Sb1 Sc1 Se3 [P21/m, no. 11], Sc_Sb center, defect formation energy minimized over growth conditions by r2SCAN+rVV10 with HSE06 band edges -> formation energy (EF = Eg/2) 0.23 eV